Calculated properties

| compound | symmetry | case | theory | 50% thermal conductivity accumulation frequency [cm-1] | 90% thermal conductivity accumulation frequency [cm-1] |
|---|---|---|---|---|---|
| tetragonal BiCrTiO6 | P42nm, tetragonal | at 600 K | r2SCAN+U | 63 | 232 |
| orthorhombic Al5P3Se3 | Pmm2, orthorhombic | at 300 K | r²SCAN | 65 | 174 |
| monoclinic Pr3AsS5Cl2 | Cc, monoclinic | at 300 K | r²SCAN | 33 | 92 |
| orthorhombic Na2MgSiO4 | Pna21, orthorhombic | at 300 K | r²SCAN | 61 | 292 |
| orthorhombic ZnNiPtO4 | Imma, orthorhombic | at 600 K | r2SCAN+U | 59 | 133 |
| chernovite (YAsO4) | - | at 300 K | r²SCAN | 82 | 203 |
| rhombohedral Pt2S3 | R-3m, rhombohedral | at 300 K | r2SCAN+rVV10 | 87 | 130 |
| tetragonal AgCd2InSe4 | I-42m, tetragonal | at 300 K | r2SCAN+rVV10 | 22 | 84 |
| ordered Hf0.5Zr0.5O2 | Cmmm, orthorhombic | at 600 K | r²SCAN | 89 | 261 |
| tetragonal CuAlGeS4 | I-4, tetragonal | at 600 K | r²SCAN | 44 | 78 |
| rhombohedral PdSnF6 | R-3, rhombohedral | at 300 K | r²SCAN | 47 | 103 |
| sarcopside Fe3(PO4)2 | P21/c, monoclinic | at 300 K | r2SCAN+U | 62 | 160 |